At the r²SCAN+rVV10 with HSE06 band edges level, fluorine at the sulfur position (FS) in LaPS₄ (space group #142) (Wyckoff site 32g, x = 0.1, y = 0.11, z = 0.0, growth conditions minimizing the defect's E_form) (remark: further charges may be stable) shows an E_form at the VBM (q = +1) of -0.29 eV, an E_form at the VBM (q = 0) of 1.61 eV and an E_form at the VBM (q = -1) of 3.34 eV. According to r2SCAN meta-GGA, NASICON-type RbZr₂As₃O₁₂ has a static k value of 11.